Simulation summary

Calculations on Ag18RhN6Se5O18 in P1 with r2SCAN yield a unit cell volume (Z = 1) of 709.0 Å³.
Calculations on HfNb$_{2}$Si$_{2}$C$_{5}$ in R3m, #160 with PBEsol yield a cell volume V (hexagonal axes) of 384.9 Å³, a number of atoms in the cell of 30 and a volume per atom of 12.83 Å³.